First-principles data

KTlZn2P2 [P-3m1] | PET-OMat-S (machine-learned potential) | unit-cell volume 148.2 Å³ | number of atoms in the cell 6
rhombohedral Zr$_{2}$CSb$_{2}$ [R$\bar{3}$m, no. 166] | r2SCAN meta-GGA | unit cell volume (hexagonal axes, Z = 3) 333.8 Å³